{"compound": "Ga4Pt3RuLa2", "space_group": "P-4m2, #115", "method": "DFT-r2SCAN", "formation energy per atom [eV atom⁻¹]": -1.0}
{"compound": "CuBS2", "space_group": "P2_1, #4", "method": "DFT-r2SCAN", "formation energy per atom [eV atom⁻¹]": -0.4}
{"compound": "PbxSr1−xSe (x = 0.489)", "space_group": "Fm-3m, #225", "system": "random mixed crystal", "method": "r²SCAN+rVV10", "formation energy per atom [eV atom⁻¹]": -1.5}
{"compound": "GaCo2Ge2", "space_group": "P-3m1, #164", "method": "DFT-PBEsol", "formation energy per atom [eV atom⁻¹]": -0.3}
{"compound": "BaCaCuSi3", "space_group": "Fmmm", "method": "DFT-r2SCAN", "formation energy per atom [eV atom⁻¹]": -0.5}
{"compound": "CsSn2F5", "space_group": "I4/mmm", "method": "WC", "formation energy per atom [eV atom⁻¹]": -2.5}
{"compound": "ZnCu3", "space_group": "I4/mmm, #139", "method": "DFT-r2SCAN", "formation energy per atom [eV atom⁻¹]": -0.1, "lab value": "ZnCu3 (phase not stated): formation enthalpy -30.1 kJ/mol, or -0.0781 eV/atom (298 K)"}
{"compound": "C5H5N6NaO", "space_group": "P2_1/c, #14", "method": "r²SCAN+rVV10", "formation energy per atom [eV atom⁻¹]": -0.2}
{"compound": "Mn3Ni", "space_group": "Pm-3m", "method": "optB86b-vdW", "remark": "doubtful", "formation energy per atom [eV atom⁻¹]": 0.0}
{"compound": "CuBO2", "space_group": "C2/c, #15", "method": "MACE-MPA-0+D3(BJ) (machine-learned potential)", "formation energy per atom [eV atom⁻¹]": -1.6}
{"compound": "Al2NiDy", "space_group": "Cmcm, #63", "method": "DFT-r2SCAN", "formation energy per atom [eV atom⁻¹]": -0.7}
{"compound": "CuGd2BaO5", "space_group": "Pnma, #62", "method": "r²SCAN+U", "formation energy per atom [eV atom⁻¹]": -3.0}
{"compound": "Ta3Hf2As4", "space_group": "Cm, #8", "method": "DFT-r2SCAN", "formation energy per atom [eV atom⁻¹]": -0.6}
{"compound": "L10 PtV", "method": "DFT-HSE06", "remark": "doubtful: it includes the strain energy of another functional's geometry", "formation energy per atom [eV atom⁻¹]": -0.7}
{"compound": "Sr6Ba5", "space_group": "Immm, #71", "method": "DFT-r2SCAN", "formation energy per atom [eV atom⁻¹]": 0.1}
{"compound": "Tb3P2Se", "space_group": "P-3m1, #164", "method": "DFT-r2SCAN", "formation energy per atom [eV atom⁻¹]": -2.0}